Computed values

| Compound | Symmetry | Method | Remark | Top optical phonon [cm-1] |
|---|---|---|---|---|
| MgSc2Hf | P4/mmm | GGA-PBEsol | without LO-TO splitting | 242 |
| Cs2RuCl6 | Fm-3m | r2SCAN+rVV10 | without LO-TO splitting | 326 |